First-principles data

* barium ruthenium trioxide (BaRuO₃) (P3, trigonal): r²SCAN conventional cell volume (30 atoms) 440.4 Å³, volume per atom 14.68 Å³
* ScIn3 (Fm-3m): r²SCAN conventional cell volume (16 atoms) 388.8 Å³
* AlHf₄N₃ (P6₃/mmc, hexagonal): r²SCAN conventional cell volume (16 atoms) 217.8 Å³
* PbSb₂Te₄ (R3̄m, rhombohedral): HSE06+D3 conventional cell volume (hexagonal axes) 652.7 Å³, number of formula units Z 3
* ScCuAg₄ (R3m, rhombohedral): GGA-PBEsol conventional cell volume (hexagonal axes, 18 atoms) 304.3 Å³
* La2Ni9Al (Cmmm): r²SCAN conventional cell volume 343.0 Å³, number of atoms in the cell 24
* Sc2GeSb2Te7 (P-3m1): LDA conventional cell volume (12 atoms) 342.6 Å³, volume per atom 28.55 Å³
* Sc₄TeSe₅ (C2, monoclinic): OFR2 conventional cell volume 493.7 Å³, number of formula units Z 2
* ZnInSbTe (Pmn2₁, orthorhombic): r2SCAN+rVV10 conventional cell volume 251.6 Å³, number of formula units Z 2
* β-quartz germanium oxide: r²SCAN conventional cell volume 147.0 Å³, number of formula units Z 3
* CsAgSeF₆ (P312, trigonal): r²SCAN conventional cell volume 192.4 Å³, number of formula units Z 1, volume per atom 21.38 Å³
* alpha-disodium disulfide: GGA-PBE conventional cell volume (12 atoms) 275.4 Å³
* NiIr2Si2 (C2/m): HSE conventional cell volume (10 atoms) 132.9 Å³, volume per atom 13.29 Å³
* GaSnO₂ (Immm, orthorhombic): r2SCAN+rVV10 conventional cell volume 244.8 Å³, number of formula units Z 4
* CaAl₂C₂ (P3̄m1, trigonal): OFR2 conventional cell volume 64.61 Å³, number of atoms in the cell 5
* Mg₂HgZn₃Te₆ (P3m1, trigonal): PET-MAD-S 1.6 (machine-learned potential) conventional cell volume (12 atoms) 375.9 Å³
* Zr4PdPt (P4/mmm): r2SCAN+SOC conventional cell volume 119.9 Å³, number of atoms in the cell 6
* Ni₃Te₄ (R3̄m, rhombohedral): GGA-PBEsol conventional cell volume (hexagonal axes) 410.9 Å³, number of atoms in the cell 21, volume per atom 19.57 Å³
* Sn₃PtS₈ (P3̄m1, trigonal): PET-MAD-S 1.6+D3(BJ) (machine-learned potential) conventional cell volume (12 atoms) 260.5 Å³
* Al2O (I41/amd): GGA-PBEsol conventional cell volume 149.3 Å³, number of atoms in the cell 12
* cesium hexachlorohafnate (Cs₂HfCl₆) (Fm3̄m, cubic): GGA-PBE conventional cell volume (36 atoms) 1245 Å³, volume per atom 34.58 Å³
* zinc-blende aluminium phosphide: CHGNet 0.3.0 (machine-learned potential) conventional cell volume 167.5 Å³, number of atoms in the cell 8
* RaAlInTe₄ (I222, orthorhombic): r²SCAN conventional cell volume (Z = 2) 544.7 Å³
* Li₂GaBSe₄ (I4̄, tetragonal): MACE-MPA-0 (machine-learned potential) conventional cell volume 340.5 Å³, number of atoms in the cell 16
* VAl₂Mo₂C₅ (R3m, rhombohedral): SevenNet-0 (machine-learned potential) conventional cell volume (hexagonal axes) 304.2 Å³, number of atoms in the cell 30, volume per atom 10.14 Å³
* MgHf₄InN₂ (P6̄m2, hexagonal): PET-OMat-S (machine-learned potential) conventional cell volume 137.2 Å³, number of atoms in the cell 8
* rock-salt lanthanum monoarsenide: r2SCAN+rVV10 conventional cell volume 235.6 Å³, number of atoms in the cell 8, volume per atom 29.45 Å³
* mercuric telluride (HgTe) (F4̄3m, cubic): GGA-PBE conventional cell volume 293.4 Å³, number of atoms in the cell 8, volume per atom 36.67 Å³
* bismuthinite (bismuth trisulfide) (Pnma, orthorhombic): GGA-PBEsol conventional cell volume (Z = 4) 485.2 Å³, volume per atom 24.26 Å³
* NaTiAl2B4 (P63/mmc): r²SCAN conventional cell volume (Z = 2) 187.5 Å³
* Ba₂NCl (R3̄m, rhombohedral): SevenNet-l3i5 (machine-learned potential) conventional cell volume (hexagonal axes, Z = 3) 344.0 Å³
* Sc₈Ag₂Al (C2/m, monoclinic): r²SCAN conventional cell volume (22 atoms) 486.0 Å³, volume per atom 22.09 Å³